DFT results

IrO(AsO4) [P2_12_12_1]
functional: r2SCAN+rVV10
cell volume V (Z = 4): 371.0 Å³
volume per atom: 13.25 Å³

Tl3GaTh2Te6 [C2/m]
functional: r2SCAN+rVV10
cell volume V (24 atoms): 859.0 Å³

InVSe2 [P-6m2]
functional: PET-OMAD-S (machine-learned potential)
cell volume V: 83.29 Å³
number of atoms in the cell: 4

Ba2Cu2SSe2 [C2/m]
functional: vdW-DF-cx
cell volume V (14 atoms): 330.9 Å³
volume per atom: 23.64 Å³